Calculated properties

crystal, symmetry, functional, result
NbNaCs2Br6, No. 225, hybrid DFT (HSE06), calculated electronic band gap 1.6 eV
Pt6Rh5Mn, No. 71, DFT (r2SCAN), principal EFG component V_zz at the Mn site -0.14 ×10²¹ V/m²; absolute value of eQV_zz/h at the manganese nucleus 1.13 MHz; frequency of the uppermost Mn NQR line 0.319 MHz